DFT results

Task: estimate the r2SCAN+rVV10 result for orthorhombic Ag5AsSe4Cl2 (Amm2).
Answer: EFG Vzz (As) 1.11 ×10²¹ V/m², quadrupole asymmetry parameter for arsenic 0.84, unsigned quadrupole coupling constant (QCC) of As 8.32 MHz, frequency of the uppermost As NQR line 4.63 MHz, EFG Vzz (Cl) -5.78 ×10²¹ V/m² and quadrupole asymmetry parameter for chlorine 0.13

Task: estimate the r2SCAN result for tetragonal Fe2CuAl (I4/mmm).
Answer: EFG Vzz (Al) -1.46 ×10²¹ V/m², quadrupole asymmetry parameter for aluminum 0.00, unsigned quadrupole coupling constant (QCC) of Al 5.17 MHz and frequency of the uppermost Al NQR line 1.55 MHz

Task: estimate the r2SCAN+rVV10 result for orthorhombic RbTl2AgBr4 (Cmcm).
Answer: EFG Vzz (Rb) -1.11 ×10²¹ V/m², quadrupole asymmetry parameter for rubidium 0.09, unsigned quadrupole coupling constant (QCC) of Rb 3.58 MHz, frequency of the uppermost Rb NQR line 1.79 MHz, EFG Vzz (Tl) 2.63 ×10²¹ V/m² and quadrupole asymmetry parameter for thallium 0.79

Q: What does r2SCAN give for tetragonal ScNbRu2 (P4/mmm)?
A: The EFG Vzz (Sc) is -0.12 ×10²¹ V/m², the quadrupole asymmetry parameter for scandium is 0.00, the unsigned quadrupole coupling constant (QCC) of Sc is 0.614 MHz, the frequency of the uppermost Sc NQR line is 0.132 MHz, the EFG Vzz (Nb) is 0.25 ×10²¹ V/m² and the quadrupole asymmetry parameter for niobium is 0.00.

Q: What does r2SCAN+rVV10 give for hexagonal Fr2KAs (P6_3/mmc)?
A: The EFG Vzz (As) is 3.05 ×10²¹ V/m², the quadrupole asymmetry parameter for arsenic is 0.00, the unsigned quadrupole coupling constant (QCC) of As is 22.9 MHz and the frequency of the uppermost As NQR line is 11.5 MHz.

Q: What does r2SCAN+rVV10 give for monoclinic C10H7Cu3I2N2S (C2/m)?
A: The EFG Vzz (N) is -5.48 ×10²¹ V/m², the quadrupole asymmetry parameter for nitrogen is 0.24, the unsigned quadrupole coupling constant (QCC) of N is 2.71 MHz, the frequency of the uppermost N NQR line is 2.19 MHz, the EFG Vzz (S) is 16.7 ×10²¹ V/m² and the quadrupole asymmetry parameter for sulfur is 0.02.

Q: What does r2SCAN+rVV10 give for trigonal SrCd(OH)2Cl2 (P3m1)?
A: The EFG Vzz (Sr) is 6.82 ×10²¹ V/m², the quadrupole asymmetry parameter for strontium is 0.00, the unsigned quadrupole coupling constant (QCC) of Sr is 50.3 MHz, the frequency of the uppermost Sr NQR line is 8.38 MHz, the EFG Vzz (Cd) is 9.56 ×10²¹ V/m² and the quadrupole asymmetry parameter for cadmium is 0.00.

Q: What does r2SCAN give for rhombohedral CaTiSb(PO4)3 (R3c)?
A: The EFG Vzz (P) is -3.02 ×10²¹ V/m² and the quadrupole asymmetry parameter for phosphorus is 0.74.

Task: estimate the r2SCAN result for orthorhombic La2Pt9Ga (Cmmm).
Answer: EFG Vzz (La) 15.4 ×10²¹ V/m², quadrupole asymmetry parameter for lanthanum 0.19, unsigned quadrupole coupling constant (QCC) of La 76.8 MHz, frequency of the uppermost La NQR line 16.4 MHz, EFG Vzz (Ga) 8.93 ×10²¹ V/m² and quadrupole asymmetry parameter for gallium 0.42

Task: estimate the r2SCAN result for tetragonal LaCuSbO (P4/nmm).
Answer: EFG Vzz (La) 7.77 ×10²¹ V/m², quadrupole asymmetry parameter for lanthanum 0.00, unsigned quadrupole coupling constant (QCC) of La 38.7 MHz, frequency of the uppermost La NQR line 8.29 MHz, EFG Vzz (Cu) 0.87 ×10²¹ V/m² and quadrupole asymmetry parameter for copper 0.00

Q: What does r2SCAN+U+rVV10 give for monoclinic K2Cu(C2O4)2·4H2O (P2_1/c)?
A: The EFG Vzz (K) is -1.38 ×10²¹ V/m², the quadrupole asymmetry parameter for potassium is 0.48, the unsigned quadrupole coupling constant (QCC) of K is 2.01 MHz, the frequency of the uppermost K NQR line is 1.04 MHz, the EFG Vzz (Cu) is -9.98 ×10²¹ V/m² and the quadrupole asymmetry parameter for copper is 0.37.

Task: estimate the r2SCAN+rVV10 result for monoclinic C4H2O4Pb (P2_1/c).
Answer: EFG Vzz (Pb) -18.8 ×10²¹ V/m² and quadrupole asymmetry parameter for lead 0.82

Task: estimate the r2SCAN result for TiAl (Cmcm).
Answer: EFG Vzz (Ti) -4.40 ×10²¹ V/m², quadrupole asymmetry parameter for titanium 0.32, unsigned quadrupole coupling constant (QCC) of Ti 26.2 MHz, frequency of the uppermost Ti NQR line 5.57 MHz, EFG Vzz (Al) 2.07 ×10²¹ V/m² and quadrupole asymmetry parameter for aluminum 0.13

Task: estimate the r2SCAN+rVV10 result for monoclinic C2H12BI3N2 (P2_1/m).
Answer: EFG Vzz (B) -1.90 ×10²¹ V/m², quadrupole asymmetry parameter for boron 0.75, unsigned quadrupole coupling constant (QCC) of B 1.86 MHz and frequency of the uppermost B NQR line 1.02 MHz

Task: estimate the r2SCAN result for orthorhombic Ca2Pd3Ga5 (Ibam).
Answer: EFG Vzz (Ca) 1.25 ×10²¹ V/m², quadrupole asymmetry parameter for calcium 0.07, unsigned quadrupole coupling constant (QCC) of Ca 1.23 MHz and frequency of the uppermost Ca NQR line 0.264 MHz

Task: estimate the r2SCAN result for tetragonal Y2TiGaN (P4/mmm).
Answer: EFG Vzz (Ga) -3.58 ×10²¹ V/m², quadrupole asymmetry parameter for gallium 0.00, unsigned quadrupole coupling constant (QCC) of Ga 14.8 MHz, frequency of the uppermost Ga NQR line 7.40 MHz, EFG Vzz (N) -2.36 ×10²¹ V/m² and quadrupole asymmetry parameter for nitrogen 0.00